| Compound | Space group | Functional | Absorption cross section per unit volume of a small sphere in water from 400 to 700 nm [μm²/μm³] | Absorption cross section per unit volume of a small sphere in water from 700 to 1350 nm [μm²/μm³] |
|---|---|---|---|---|
| Tl4SeS2 | Cmcm, #63 | r²SCAN+rVV10 | 9.8 | 4.0 |
| Ni4Cu3Ge | Pmma, #51 | r²SCAN | 20 | 4.4 |
| HfPtAu2 | Pmmn, #59 | r²SCAN | 10 | 7.1 |
| Nb4GeC2As | P-6m2, #187 | r²SCAN | 13 | 4.0 |
| Ac | Fm-3m | r²SCAN | 15 | 4.0 |
| La3Al2Ge4 | C2/m, #12 | r²SCAN | 19 | 4.8 |
| ordered SnTe0.5Se0.5 | R-3m, #166 | r²SCAN+rVV10 | 8.4 | 1.7 |
| Ra2MgRuO6 | Fm-3m, #225 | r²SCAN | 18 | 5.1 |
| Ba2Sn2Bi | Cmmm, #65 | r²SCAN+rVV10 | 12 | 6.7 |
| Y3Rh4Zn | P4/mmm | r²SCAN | 22 | 6.0 |
| ScZr2N2 | Immm, #71 | r²SCAN | 19 | 8.8 |
| Hf8ON2 | C2/m, #12 | r²SCAN | 16 | 6.1 |
| AgCu2GeS4 | I-42m, #121 | r²SCAN | 5.2 | 16 |
| La2RhSi2 | C2/m | r²SCAN | 16 | 6.0 |
| YAg2Zn5 | Immm, #71 | r²SCAN | 19 | 3.4 |
| Zr2ZnC | R-3m, #166 | r²SCAN | 14 | 6.1 |
| LaY2Mg3Ir3 | Amm2, #38 | r²SCAN | 15 | 4.4 |
| YRuIrGe2 | I-4m2 | r²SCAN | 16 | 7.3 |
| Ba2AuIn3Ga4 | P-4m2, #115 | r²SCAN | 15 | 5.9 |
| NbFe5 | F-43m, #216 | r²SCAN | 12 | 3.4 |
| Ni5GaS | P4/mmm, #123 | r²SCAN | 21 | 3.6 |
| La2Pt4GaSn3 | P-4m2, #115 | r²SCAN | 23 | 6.9 |
| Pd8Au2B | Imm2, #44 | r²SCAN | 17 | 4.7 |
| BaPd6Al12 | R-3m, #166 | r²SCAN | 13 | 3.9 |
| Sr2Cu4GaSi3 | P-4m2, #115 | r²SCAN | 28 | 5.6 |
| Hf2Ir2Al | Immm, #71 | r²SCAN | 16 | 5.7 |
| YRh3Si7 | R-3c | r²SCAN | 7.6 | 2.6 |
| NbPdCu4 | F-43m, #216 | r²SCAN | 11 | 4.2 |